DFT results

Calculations on the (010) face of Y2MnCrO6 in P2_1/c with r2SCAN yield a surface energy of 1.53 J/m². Calculations on the (101) face of NaIn3 in Pnma with r2SCAN yield a surface energy of 0.45 J/m². With r2SCAN+rVV10, we obtain for the (10-1) surface of In3BiTe in P21/m (ending in In over In and Bi) a surface energy of 0.34 J/m². Calculations on the (10-10) surface of BaPd2Au in R-3m (5.3 Å film) with HSE06 (remark: doubtful: it includes the strain energy of another functional's geometry) yield a surface energy of 0.88 J/m². Calculations on the (111) surface of Ti3In in Pm-3m (7.1 Å film) with PET-OMAD-S (machine-learned potential) yield a surface energy of 1.67 J/m². With r2SCAN+rVV10, we obtain for the (31-2) face of AsSe2 in C2/m (Se-terminated, with Se and Se beneath) a surface energy of 0.25 J/m². With SCAN+rVV10, we obtain for the (101) face of BaSr2Sc2O6 in I4/mmm (12.0 Å film) (remark: doubtful: it includes the strain energy of another functional's geometry) a surface energy of 0.88 J/m². Calculations on the (112) face of Ir2PtGe7 in I4/mmm with r2SCAN yield a surface energy of 0.61 J/m². With r2SCAN+rVV10, we obtain for the (10-1) face of C14H9CuNO5 in P2_1 (CuO2H2-terminated, with C2H beneath) a surface energy of 0.36 J/m². With r2SCAN, we obtain for the (0001) face of TlSc2PS2 in P-3m1 (remark: may be polar) a surface energy of 0.67 J/m². Calculations on the (0001) face of Sc3MoO6 in R-3 with r2SCAN+U yield a surface energy of 1.51 J/m². With r2SCAN, we obtain for the (10-11) face of ZrNb8 in P-31m a surface energy of 2.26 J/m². Calculations on the (20-1) face of La2AlGe2 in C2/c with r2SCAN+rVV10 yield a surface energy of 1.01 J/m². Calculations on the (20-1) face of Cu2Ga2TeSe3 in C2 with r2SCAN+rVV10 yield a surface energy of 0.57 J/m². With r2SCAN, we obtain for the (111) surface of ScHfPt6 in Fm-3m a surface energy of 2.06 J/m². Calculations on the (211) face of Mg6NiO8 in Fm-3m (no spin) with r2SCAN+U yield a surface energy of 2.43 J/m². Calculations on the (001) face of Sc4SbI5 in C2/m with PBEsol yield a surface energy of 0.16 J/m². Calculations on the (100) face of CaPd2InGa in P4/nmm (4.3 Å film) with r2SCAN yield a surface energy of 0.96 J/m². With HISS, we obtain for the (110) surface of Zr8Sn in I4/mmm (13.6 Å film) (remark: doubtful: it includes the strain energy of another functional's geometry) a surface energy of 1.88 J/m². Calculations on the (11-20) face of PtAg2Cu3 in R3m (8.1 Å film) with r2SCAN yield a surface energy of 1.43 J/m². With r2SCAN, we obtain for the (100) face of Nb3Rh in P4/mmm a surface energy of 2.13 J/m². With HSE12s, we obtain for the (100) face of LaAg2Al2 in I4/mmm (6.7 Å film) (remark: doubtful: it includes the strain energy of another functional's geometry) a surface energy of 1.20 J/m². With r2SCAN, we obtain for the (001) surface of PtGa5 in I4/mcm (remark: perhaps lowered by a distortion) a surface energy of 0.72 J/m². With r2SCAN+rVV10, we obtain for the (011) face of InGe2Te3 in Immm a surface energy of 0.38 J/m².